GGA-PBEsol predicts that Zn(In) in MgAgCuIn [#216] (on 1 of 8 sublattice sites) has a DOS within ~0.4 eV of E_F of 0.225 states/eV per atom.

GGA-PBEsol predicts that BaTa4C6 [P4/mmm] (+1% uniaxial strain along [110]) has a DOS within ~0.4 eV of E_F of 0.549 states/eV per atom, an E(ε) − E(0) of 0.409 meV atom⁻¹ and a uniaxial stress σ (positive in tension) of 0.940 GPa.

OFR2 gives Mo7RuN8 [#156] a DOS within ~0.4 eV of E_F of 0.374 states/eV per atom.

r²SCAN gives Mn2CoIrPt4 [#123] (superlattice, 1/1 stacking) (remark: doubtful: the cell isn't fully relaxed) a DOS within ~0.4 eV of E_F of 0.712 states/eV per atom, a spin polarization ratio near the Fermi energy of 16.59 %, a largest atomic spin magnetic moment of 4.023 μB and an orbital moment m_orb of the most strongly magnetic element of 0.035 μB.

HSE predicts that TaIrCu2Ni2 [#44] has a DOS within ~0.4 eV of E_F of 0.461 states/eV per atom, a polycrystalline shear modulus in the Voigt-Reuss-Hill approximation of 97.19 GPa, an E_Hill of 257.2 GPa, a highest phonon frequency at q = 0 for the cell used in the calculation of 417.6 cm⁻¹, an energy relative to the composition-weighted average of TaIrCu4 and TaIrNi4 in their F-43m forms of 27.41 meV atom⁻¹ and an isotropic Poisson ratio (VRH) of 0.323.

HSE predicts that Ta3Pb [I-42m] has a DOS within ~0.4 eV of E_F of 0.412 states/eV per atom.

TM gives neutral O(i) in TiMo6Al [#12] (periodic cell with 24 atoms) a DOS within ~0.4 eV of E_F of 0.647 states/eV per atom.

HSE predicts that Ca3Ir2B [#15] has a DOS within ~0.4 eV of E_F of 0.365 states/eV per atom.

r²SCAN predicts that neutral C(i) in Ti3Co5B2 [#127] (periodic cell with 40 atoms) has a DOS within ~0.4 eV of E_F of 0.528 states/eV per atom.

HISS predicts that Gd2Co2Si3Ge3 [#5] has a DOS within ~0.4 eV of E_F of 0.222 states/eV per atom, a spin polarization ratio near the Fermi energy of 1.33 %, a largest atomic spin magnetic moment of 7.081 μB and an energy relative to the composition-weighted average of GdCoSi3 and GdCoGe3 in their I4mm forms of 23.65 meV atom⁻¹.

r²SCAN gives Ga3B2SbN3As3 [#157] (1.5 GPa) a DOS within ~0.4 eV of E_F of 0.200 states/eV per atom.

r2SCAN+rVV10 gives Ta3RuSe8 [#8] a DOS within ~0.4 eV of E_F of 0.426 states/eV per atom.

BEEF-vdW predicts that Y2CuLiC [#123] has a DOS within ~0.4 eV of E_F of 0.789 states/eV per atom.

GGA-PBEsol predicts that Ni(Pd) (next to 12 Cu) in Pd3Cu7 [#2] (on 1 of 9 sublattice sites) has a DOS within ~0.4 eV of E_F of 0.447 states/eV per atom.

r²SCAN gives Y6Sb5Se [C2/m] a DOS within ~0.4 eV of E_F of 0.194 states/eV per atom.

HSE gives ZrNbSi2O7 [#5] (remark: doubtful: a missing or small moment may come from starting with too little spin, or none) a DOS within ~0.4 eV of E_F of 0.242 states/eV per atom.

rev-vdW-DF2 predicts that HfZrTi2Te8 [P2/m] (1 + 1 superlattice) (remark: doubtful: the k-mesh, or the interpolation on it, may be too coarse) has a DOS within ~0.4 eV of E_F of 0.454 states/eV per atom.

WC gives TiMo2AlC2 MAX phase a DOS within ~0.4 eV of E_F of 0.444 states/eV per atom.

rev-vdW-DF2 gives MoWV8 [P-1] a DOS within ~0.4 eV of E_F of 1.367 states/eV per atom.

r²SCAN predicts that V2Si5C7 [#160] has a DOS within ~0.4 eV of E_F of 0.252 states/eV per atom, a spin polarization ratio near the Fermi energy of 42.22 % and a largest atomic spin magnetic moment of 0.957 μB.

TM gives Sc3BiN2 [P63/mmc] a DOS within ~0.4 eV of E_F of 0.374 states/eV per atom.

vdW-DF gives YSi3 [#63] a DOS within ~0.4 eV of E_F of 0.341 states/eV per atom.

WC predicts that Y2CoRh2Ge [#12] has a DOS within ~0.4 eV of E_F of 0.747 states/eV per atom.

GGA-PBEsol gives Ca3W2N6 [#139] (+1% (001) biaxial strain) a DOS within ~0.4 eV of E_F of 0.093 states/eV per atom, an E(ε) − E(0) of 2.750 meV atom⁻¹ and a mean biaxial stress (tension positive) of 3.511 GPa.

N12 predicts that HfSi6C2Ge5 [#160] has a DOS within ~0.4 eV of E_F of 0.141 states/eV per atom.

HSE predicts that Co4PdPt [Cm] (no spin) has a DOS within ~0.4 eV of E_F of 0.551 states/eV per atom.

HSE gives PtCoCu2Al4 [I4/mmm] a DOS within ~0.4 eV of E_F of 0.288 states/eV per atom.

LDA predicts that Ti2GeSi [Amm2] has a DOS within ~0.4 eV of E_F of 0.624 states/eV per atom.

HSEsol predicts that neutral Cl(i) in La4InCl5 [#2] (periodic cell with 30 atoms) has a DOS within ~0.4 eV of E_F of 0.310 states/eV per atom.

GGA-PBEsol gives CaNb2Ir2 [#139] a DOS within ~0.4 eV of E_F of 0.524 states/eV per atom.

MVS predicts that Zr(Hf) in HfRu2FeC [#10] (on 1 of 6 sublattice sites) has a DOS within ~0.4 eV of E_F of 0.511 states/eV per atom.

vdW-DF-cx predicts that Lu3ScB8 [P6/mmm] has a DOS within ~0.4 eV of E_F of 0.292 states/eV per atom.